{"formula": "antiperovskite Sr3SbN", "sg": "Pm-3m", "case": "temperature: 600, bands: hse06, carriers: holes, doping: 19", "xc": "r2SCAN's bands fitted to HSE06's (with spin-orbit coupling)", "band-gap energy of the bands employed, from HSE06 with spin-orbit coupling (SOC) [eV]": 0.86}
{"formula": "orthorhombic CdAlSbSe", "sg": "Pmn2_1", "case": "temperature: 600, bands: hse06, carriers: holes, doping: 19", "xc": "r2SCAN's bands fitted to HSE06's (with spin-orbit coupling)", "band-gap energy of the bands employed, from HSE06 with spin-orbit coupling (SOC) [eV]": 1.41}
{"formula": "SbSe2", "sg": "Cmc21", "xc": "r2SCAN's bands fitted to HSE06's (with spin-orbit coupling)", "band-gap energy of the bands employed, from HSE06 with spin-orbit coupling (SOC) [eV]": 0.71}
{"formula": "tetragonal AuIn5Te8", "sg": "P-42m", "case": "temperature: 600, bands: hse06, carriers: holes, doping: 19", "xc": "r2SCAN's bands fitted to HSE06's (with spin-orbit coupling)", "band-gap energy of the bands employed, from HSE06 with spin-orbit coupling (SOC) [eV]": 0.73}
{"formula": "LiTiRhSi", "sg": "F-43m", "case": "temperature: 900, bands: hse06, carriers: holes, doping: 19", "xc": "r2SCAN's bands fitted to HSE06's (with spin-orbit coupling)", "band-gap energy of the bands employed, from HSE06 with spin-orbit coupling (SOC) [eV]": 1.81}
{"formula": "orthorhombic Sc2SnTe4", "sg": "Pnma", "case": "temperature: 300, bands: hse06, carriers: holes, doping: 19", "xc": "r2SCAN's bands fitted to HSE06's (with spin-orbit coupling)", "band-gap energy of the bands employed, from HSE06 with spin-orbit coupling (SOC) [eV]": 0.89}
{"formula": "rhombohedral Mg3V2O8", "sg": "R-3m", "xc": "r2SCAN's bands fitted to HSE06's (with spin-orbit coupling)", "band-gap energy of the bands employed, from HSE06 with spin-orbit coupling (SOC) [eV]": 4.97}
{"formula": "rhombohedral Au3SbS3", "sg": "R3c", "case": "temperature: 600, bands: hse06, carriers: electrons, doping: 19", "xc": "r2SCAN's bands fitted to HSE06's (with spin-orbit coupling)", "band-gap energy of the bands employed, from HSE06 with spin-orbit coupling (SOC) [eV]": 1.65}